YbGeTe2 (space group Fd-3m) was studied in r²SCAN+rVV10, where its cell volume V (64 atoms) equals 1850 Å³.

orthorhombic HfPt3Zr4N2 (space group Fmmm) was studied in r2SCAN, where its cell volume V (40 atoms) equals 673.1 Å³.

Within PBEsol, orthorhombic InSe (space group Pnnm) (remark: doubtful: it relaxed to a cell whose proportions differ from the given one's by over 8%) is found to have a volume of the unit cell of 204.0 Å³, a number of atoms in the cell of 8 and a volume per atom of 25.49 Å³.

orthorhombic LaAu2Pt3 (space group Cmmm) was studied in MACE-MPA-0 (machine-learned potential), where its volume of the conventional unit cell equals 240.4 Å³ and its number of formula units Z equals 2.

orthorhombic NaGe2N3 (space group Cmc21) was studied in HSE06, where its unit cell volume (Z = 4) equals 291.6 Å³.

Within r²SCAN+rVV10, NaCl-type ErBi is found to have a unit cell volume of 240.4 Å³ and a number of formula units Z of 4.

Within PBEsol, CuHfTiBi3 (space group Pmm2) is found to have a cell volume V of 131.3 Å³ and a number of atoms in the cell of 6.

Within r2SCAN, CsCl-type YCu is found to have a volume of the conventional unit cell of 41.54 Å³ and a number of atoms in the cell of 2.

Li2In3Sn3 (space group P-3m1) was studied in r2SCAN, where its conventional cell volume equals 446.1 Å³ and its number of formula units Z equals 2.

Within PBEsol, ScTaO4 (space group I41md) is found to have a unit cell volume (Z = 4) of 282.6 Å³ and a volume per atom of 11.77 Å³.

Within PBE, BaPdSe (space group P63/mmc) is found to have a cell volume V (6 atoms) of 156.8 Å³.

Within PET-OMat-S+D3(BJ) (machine-learned potential), chalcopyrite ZnSnP2 (space group I-42d) is found to have a unit cell volume (16 atoms) of 357.5 Å³.

orthorhombic Al5N3O3 (space group Pmm2) was studied in SevenNet-l3i5 (machine-learned potential), where its unit-cell volume (11 atoms) equals 127.3 Å³.

Within r2SCAN, Sr4CuAuAs2 (space group I4mm) is found to have a volume of the unit cell (Z = 4) of 885.4 Å³.

tetragonal ordered Mg0.5Hg0.25Zn0.25Se (space group I-4) was studied in PET-OMat-S (machine-learned potential), where its unit cell volume equals 431.4 Å³, its number of atoms in the cell equals 16 and its volume per atom equals 26.96 Å³.

Within r2SCAN, rhombohedral Mg2Pt3Si (space group R-3m) is found to have a cell volume (hexagonal axes) of 288.4 Å³ and a number of atoms in the cell of 18.

Within PBEsol, monoclinic Cs2Ge2Cl3Br3 (space group Cm) is found to have a unit-cell volume of 638.8 Å³ and a number of formula units Z of 2.

Within PBE+U, rhombohedral Ag3Co3CrO8 (space group R-3m) is found to have a volume of the conventional unit cell (hexagonal axes, Z = 3) of 508.5 Å³ and a volume per atom of 11.30 Å³.

Within r2SCAN, tetragonal Ta4CoZn (space group P4/mcc) is found to have a unit cell volume of 192.0 Å³ and a number of formula units Z of 2.

Within PET-OMat-S (machine-learned potential), trigonal PdCuP2 (space group P-3m1) is found to have a cell volume V (Z = 1) of 60.04 Å³.

Within PET-OMAD-S (machine-learned potential), MnAl12 (space group Im-3) is found to have a unit cell volume (Z = 2) of 408.6 Å³.

monoclinic NbVS3 (space group P21/m) was studied in r²SCAN+rVV10, where its conventional cell volume (10 atoms) equals 174.8 Å³.

Tl4O5Te (space group I4/m) was studied in r2SCAN, where its cell volume V equals 370.1 Å³ and its number of formula units Z equals 2.

orthorhombic Rb2CdO2 (space group Pbcn) was studied in r2SCAN, where its cell volume V equals 423.8 Å³ and its number of atoms in the cell equals 20.